Formula	Space group	Functional	Result
rhombohedral Na₃Tl₃PbCl₈	R-3m	hybrid DFT (HSE06)	calculated minimum direct band gap 4.30 eV; calculated SOC-corrected band gap 3.66 eV; calculated lowest direct bandgap including spin-orbit interaction 4.13 eV
trigonal Y₃Ga₅SnO₁₄	P321	DFT (r2SCAN)	C11 187 GPa; C12 122 GPa; C13 106 GPa; C33 312 GPa; C44 24.3 GPa; C14 -5.9 GPa